{"formula": "B2RuTa2", "sg": "#139", "xc": "r2SCAN", "unit cell volume [Å³]": 130.6, "number of atoms in the cell": 10}
{"formula": "In2AlN3", "sg": "P3m1", "xc": "PBEsol", "volume of the conventional unit cell [Å³]": 82.61, "number of atoms in the cell": 6, "volume per atom [Å³]": 13.77}
{"formula": "NaAg3HfTe4", "sg": "P-43m", "xc": "PBEsol", "unit cell volume (Z = 1) [Å³]": 279.9, "volume per atom [Å³]": 31.10}
{"formula": "Cl4Cs2Hg", "sg": "#14", "xc": "r2SCAN+rVV10", "volume of the unit cell [Å³]": 962.9, "number of formula units Z": 4}
{"formula": "Bi2Ca5OSe", "sg": "#123", "xc": "MACE-MPA-0 (machine-learned potential)", "conventional cell volume (Z = 1) [Å³]": 251.4}
{"formula": "AlC2N2Zr3", "sg": "#156", "xc": "PBEsol", "cell volume (8 atoms) [Å³]": 109.5, "volume per atom [Å³]": 13.68}
{"formula": "S3Se2Sn2Zn3", "sg": "#160", "xc": "PBEsol", "unit cell volume (hexagonal axes, 30 atoms) [Å³]": 740.6, "volume per atom [Å³]": 24.69}
{"formula": "BiCoGaO6", "sg": "P-31c", "xc": "r2SCAN+U+rVV10", "unit cell volume (Z = 2) [Å³]": 188.5, "volume per atom [Å³]": 10.47}
{"formula": "Sr2CuZn", "sg": "R3m", "xc": "LDA", "cell volume V (hexagonal axes, Z = 3) [Å³]": 358.9}
{"formula": "LuScSi2O7", "sg": "C2", "xc": "r2SCAN", "volume of the conventional unit cell [Å³]": 263.4, "number of atoms in the cell": 22}
{"formula": "MgZr3", "sg": "Fmmm", "xc": "HSE12s", "conventional cell volume [Å³]": 361.6, "number of atoms in the cell": 16, "volume per atom [Å³]": 22.60}
{"formula": "CrN", "sg": "#139", "xc": "PBEsol", "conventional cell volume (4 atoms) [Å³]": 33.76}
{"formula": "RbNa2PO4", "sg": "I-42m", "xc": "r2SCAN", "cell volume [Å³]": 232.5, "number of formula units Z": 2}
{"formula": "CrSSe", "sg": "#156", "xc": "rev-vdW-DF2", "unit cell volume (3 atoms) [Å³]": 55.10}
{"formula": "Tutton salt Rb2Mn(SeO4)2·6H2O", "xc": "r2SCAN+U", "volume of the conventional unit cell [Å³]": 737.2, "number of atoms in the cell": 62}
{"formula": "NaNi2O6Pr", "sg": "#155", "xc": "r2SCAN", "cell volume V (hexagonal axes) [Å³]": 307.5, "number of atoms in the cell": 30}
{"formula": "Os2Ga5Si", "sg": "Fmmm", "xc": "r2SCAN", "unit cell volume [Å³]": 1123, "number of atoms in the cell": 64, "volume per atom [Å³]": 17.54}
{"formula": "ZrPdZn2", "sg": "Pmmn", "xc": "r2SCAN", "unit cell volume [Å³]": 127.2, "number of formula units Z": 2, "volume per atom [Å³]": 15.90}
{"formula": "monoclinic NdO4P", "xc": "AM05", "unit cell volume [Å³]": 293.3, "number of formula units Z": 4, "volume per atom [Å³]": 12.22}
{"formula": "BeNiV6", "sg": "#200", "xc": "r2SCAN", "unit cell volume (Z = 1) [Å³]": 98.24, "volume per atom [Å³]": 12.28}
{"formula": "Mn2ZrSn", "sg": "Fm-3m", "xc": "r2SCAN+rVV10", "cell volume (Z = 4) [Å³]": 279.2}
{"formula": "In4S", "sg": "#114", "xc": "PBEsol", "conventional cell volume [Å³]": 243.8, "number of formula units Z": 2}
{"formula": "PdTe2", "sg": "P-3m1", "xc": "r2SCAN", "unit-cell volume (3 atoms) [Å³]": 75.18}
{"formula": "Cu5LaSi", "sg": "#12", "xc": "r2SCAN", "unit cell volume [Å³]": 2199, "number of atoms in the cell": 140}